Within r2SCAN+rVV10, Ge4S5O3 (space group P1) is found to have a volume per atom of 20.0 Å^3/atom.
Li<sub>5</sub>IrO<sub>4</sub> (space group No. 12) was studied in DFT (r2SCAN), where its electron effective mass at 10° from [101] equals 3.7 m_0, its electron effective mass along b equals 4.0 m_0 and its electron effective mass at 11° from [10−1] equals 11 m_0.